Compound & Symmetry & Functional & Result \\
\hline
O$_6$RbTaW & No. 46 & r2SCAN & unit cell volume (Z = 4) 562.7 Å³ \\
Ge$_{10}$Sc$_{11}$ & No. 139 & PBEsol & unit cell volume (84 atoms) 1568 Å³; volume per atom 18.67 Å³ \\
InGa3Al2P6 & R3 & GFN1-xTB (tight binding) & unit cell volume (hexagonal axes, 36 atoms) 810.5 Å³ \\
BiCuO$_2$ & No. 194 & PET-OMat-S+D3(BJ) (machine-learned potential) & unit cell volume 137.9 Å³; number of formula units Z 2 \\
L12 Pd$_3$Ti & No. 221 & PBEsol & unit cell volume 57.84 Å³; number of formula units Z 1; volume per atom 14.46 Å³ \\
IrO(AsO4) & P212121 & r2SCAN+rVV10 & unit cell volume (Z = 4) 371.0 Å³ \\
brucite-type FeH$_2$O$_2$ & - & r2SCAN+rVV10 & unit cell volume (5 atoms) 40.13 Å³ \\
Al$_3$Ba$_4$BiKZn$_2$ & No. 38 & r2SCAN & unit cell volume 720.5 Å³; number of atoms in the cell 22 \\
NiRu & No. 123 & PBEsol & unit cell volume (2 atoms) 23.82 Å³ \\
F$_6$Li$_4$Mg & No. 5 & HSE06 & unit cell volume (22 atoms) 203.5 Å³ \\
In4NSb3 & Cm & PBEsol & unit cell volume (Z = 2) 459.0 Å³ \\
Ba$_7$Ca$_2$Mn$_3$O$_{20}$V$_2$ & No. 166 & r2SCAN+U & unit cell volume (hexagonal axes) 1521 Å³; number of atoms in the cell 102 \\
GaAlAsN & P3m1 & PET-OMAD-S (machine-learned potential) & unit cell volume (8 atoms) 130.3 Å³ \\
V3MoC4 & P63/mmc & r2SCAN & unit cell volume 149.8 Å³; number of atoms in the cell 16 \\
chalcopyrite CuInSe2 & I-42d & r2SCAN & unit cell volume (Z = 4) 393.0 Å³; volume per atom 24.56 Å³ \\
In$_8$Sn$_3$Sr$_3$ & No. 8 & r2SCAN+rVV10 & unit cell volume 803.9 Å³; number of formula units Z 2 \\
monoclinic As$_2$Te$_3$ & - & PBE & unit cell volume (Z = 4) 617.0 Å³ \\
Mg$_2$O$_6$SiTi & No. 146 & PBE & unit cell volume (hexagonal axes) 292.6 Å³; number of formula units Z 3 \\
Al$_2$Cu$_4$Zr & No. 11 & r2SCAN & unit cell volume 196.8 Å³; number of atoms in the cell 14; volume per atom 14.06 Å³ \\
BaPbTeO6 & P312 & HSE06 & unit cell volume 148.5 Å³; number of formula units Z 1; volume per atom 16.51 Å³ \\
Cs$_2$O$_{12}$TeW$_3$ & No. 173 & r2SCAN & unit cell volume (Z = 2) 585.4 Å³; volume per atom 16.26 Å³ \\
Ga$_4$N$_6$ScY & No. 8 & PBEsol & unit cell volume 304.4 Å³; number of formula units Z 2; volume per atom 12.68 Å³ \\
Ni$_5$Sb$_5$Ta$_3$ & No. 5 & r2SCAN & unit cell volume (Z = 2) 507.3 Å³ \\
SnTe$_4$Tl$_2$Zn$_2$ & No. 12 & HISS+SOC & unit cell volume (Z = 2) 573.5 Å³; volume per atom 31.86 Å³ \\
rhombohedral perovskite Cl$_3$CsGe & - & r2SCAN & unit cell volume (hexagonal axes) 489.5 Å³; number of atoms in the cell 15 \\
Na$_2$SO$_4$·H$_2$O & No. 1 & PBEsol & unit cell volume (20 atoms) 267.4 Å³ \\
LaRh$_2$Zn$_2$ & No. 129 & r2SCAN & unit cell volume (Z = 2) 185.8 Å³ \\
Ti3Ta2NbMn3Ru3 & Cmm2 & r2SCAN & unit cell volume (Z = 2) 344.1 Å³ \\
gadolinium ferrite perovskite & - & r2SCAN0 & unit cell volume 227.2 Å³; number of formula units Z 4; volume per atom 11.36 Å³ \\
rhombohedral BCu2Li10N5 & R-3m, no. 166 & HSE06 & unit cell volume (hexagonal axes) 537.3 Å³; number of formula units Z 3 \\
rock-salt ZrN & Fm-3m & r2SCAN & unit cell volume 96.44 Å³; number of atoms in the cell 8 \\
LiPb2InBr6 & R3 & r2SCAN+rVV10 & unit cell volume (hexagonal axes) 999.3 Å³; number of formula units Z 3 \\